First-principles data

VTiO2 in R-3m, rhombohedral by r2SCAN → cell volume V (hexagonal axes, 12 atoms) 118.6 Å³
ThSiS4 in P21/c, monoclinic by PBEsol → cell volume V (Z = 4) 527.5 Å³
PbH4 in I-43m by SCAN+rVV10 → unit cell volume 170.5 Å³, number of formula units Z 2, volume per atom 17.05 Å³
GaInAsSb in P3m1, trigonal by PBEsol → cell volume (4 atoms) 114.0 Å³, volume per atom 28.50 Å³
In3Zn2Pt4Ni7N2 in P4/mmm, tetragonal by r2SCAN → volume of the conventional unit cell (18 atoms) 231.3 Å³, volume per atom 12.85 Å³
NiY2F8 in C2/m, monoclinic by PBEsol → unit cell volume (Z = 2) 282.2 Å³
γ-zirconium monohydride in P42/mmc, tetragonal by r2SCAN → unit-cell volume (4 atoms) 52.44 Å³, volume per atom 13.11 Å³
Hf8PdGe4Te8 in R-3m, rhombohedral by r2SCAN → cell volume V (hexagonal axes, 63 atoms) 1569 Å³